DFT results

CdTe(110) (F-43m) covered by K2O(110) (Fm-3m) | r2SCAN+rVV10 with HSE06 band edges | valence band step from CdTe to K2O -0.969 eV | conduction band step from CdTe to K2O 0.955 eV
NiSi2P3 in Imm2, +1% uniaxial strain along [100] | SCAN+rVV10 | average DOS within approximately ±0.2 eV of the Fermi level 0.232 states/eV per atom